Calculated properties

## orthorhombic Ca2Co2RhIr2B4 (Fmmm, #69)
r²SCAN results
states at the Fermi level: 0.41 per eV per atom

## rhombohedral YZr4S8 (R-3m, #166)
r²SCAN results
states at the Fermi level: 0.32 per eV per atom

## tetragonal ScPd4In3 (I4/mmm, #139)
r²SCAN results
states at the Fermi level: 0.33 per eV per atom

## hexagonal BaPt2In9 (P6/mmm, #191)
r²SCAN results
states at the Fermi level: 0.40 per eV per atom

## ScMgGaAl (Pmmm)
r²SCAN results
states at the Fermi level: 0.28 per eV per atom

## orthorhombic Ca2Ru2Rh3B4 (Fmmm, #69)
r²SCAN results
states at the Fermi level: 0.48 per eV per atom

## orthorhombic YAu2 (Cmcm, #63)
r²SCAN results
states at the Fermi level: 0.51 per eV per atom

## orthorhombic NiSi (Pmmn, #59)
r²SCAN results
states at the Fermi level: 0.25 per eV per atom